Task: estimate the r2SCAN+rVV10 result for AuSbS₃ (#2).
Answer: volume of the conventional unit cell 226.1 Å³, number of atoms in the cell 10 and volume per atom 22.61 Å³

Q: What does DFT (PBEsol) give for Ag₂GeS₃ (#36)?
A: The volume of the conventional unit cell (24 atoms) is 517.2 Å³.

Task: estimate the r2SCAN meta-GGA result for rock-salt SnTe (#225).
Answer: volume of the conventional unit cell 258.6 Å³ and number of atoms in the cell 8

Q: What does SevenNet-l3i5 (machine-learned potential) give for Ru2FeV (Fm-3m)?
A: The volume of the conventional unit cell is 216.6 Å³ and the number of formula units Z is 4.

Q: What does DFT (PBEsol) give for CdBe₃Te₄ (#8)?
A: The volume of the conventional unit cell (Z = 2) is 399.1 Å³.

Task: estimate the DFT (PBE) result for Co₅Fe₄ErGe₄ (#140).
Answer: volume of the conventional unit cell (56 atoms) 730.2 Å³

Q: What does HSEsol give for In₃AuSc₄ (#123)?
A: The volume of the conventional unit cell (Z = 1) is 166.5 Å³.

Q: What does optB86b-vdW give for filled skutterudite Ru₄CeSb₁₂?
A: The volume of the conventional unit cell is 810.2 Å³ and the number of atoms in the cell is 34.

Q: What does DFT (PBEsol) give for MgK₂Sb (#129)?
A: The volume of the conventional unit cell is 321.1 Å³ and the number of formula units Z is 2.

Q: What does DFT (PBEsol) give for Ga₃YN₄ (#47)?
A: The volume of the conventional unit cell is 86.51 Å³, the number of formula units Z is 1 and the volume per atom is 10.81 Å³.

Task: estimate the HSE06 hybrid DFT result for Nb₁₁LuO₂₉ (#1).
Answer: volume of the conventional unit cell (41 atoms) 576.1 Å³

Q: What does DFT (PBEsol) give for TiNbN (#31)?
A: The volume of the conventional unit cell is 75.71 Å³ and the number of atoms in the cell is 6.

Task: estimate the r2SCAN meta-GGA result for α-Bi₂Mg₃ (#164).
Answer: volume of the conventional unit cell (5 atoms) 138.9 Å³

Task: estimate the r2SCAN meta-GGA result for MnLaSbO₆ (#149).
Answer: volume of the conventional unit cell 118.9 Å³, number of atoms in the cell 9 and volume per atom 13.21 Å³

Task: estimate the PET-OMat-S (machine-learned potential) result for Au₄Ca₄AsP₃ (#44).
Answer: volume of the conventional unit cell (24 atoms) 519.2 Å³

Task: estimate the DFT (PBEsol) result for Sc3Au2Zn2Sn2 (Cm).
Answer: volume of the conventional unit cell 344.2 Å³ and number of formula units Z 2